Computed values

HSE06 + SOC run on SnBa₃O₄ (space group #31), electrons in the conduction band finished: S at carrier concentration 1e+18 cm⁻³ and T = 600 K = -662 μV/K, S at carrier concentration 1e+19 cm⁻³ and T = 600 K = -464 μV/K, S at carrier concentration 1e+20 cm⁻³ and T = 600 K = -272 μV/K, S at carrier concentration 1e+21 cm⁻³ and T = 600 K = -107 μV/K